Crystal; Space group; System; Functional; Remark; Result
Ni4GaSi7; P-43m; interstitial H; DFT (PBEsol); -; "binding energy of a single interstitial H atom -1.35 eV; relaxation volume Ω_rel of an interstitial hydrogen atom 4.8 Å³; ΔM_tot of the cell on adding one H atom 0.00 Bohr magnetons"
tetragonal SrPd2As2; No. 123; H interstitial; r2SCAN meta-GGA; sensitive to the k-mesh; binding energy of a single interstitial H atom -0.29 eV